First-principles data

Compound & Space group & Functional & Remark & Result \\
\hline
CuAg2 & Fmmm & hybrid DFT (HSE06) & doubtful: the cells may differ in a second way, such as a distortion that only some of them made, so their differences needn't come from the stated change & cell volume V (12 atoms) 190.3 Å³; volume per atom 15.86 Å³ \\
triclinic bismuth copper sulfide Bi$_{2}$CuS$_{3}$ & #2 & r2SCAN+rVV10 & - & volume of the unit cell 589.7 Å³; number of formula units Z 4 \\
trigonal MoHg$_{2}$P$_{2}$S$_{2}$ & #164 & r2SCAN+rVV10 & - & cell volume V (14 atoms) 290.5 Å³ \\
cubic potassium silver rhodium fluoride K$_{2}$AgRhF$_{6}$ & #225 & SevenNet-0 (machine-learned potential) & - & volume of the unit cell (40 atoms) 674.0 Å³; volume per atom 16.85 Å³ \\